r2SCAN+rVV10 run on diindium trisulfide (Fddd) finished: net magnetic moment = 0.00 μB per formula unit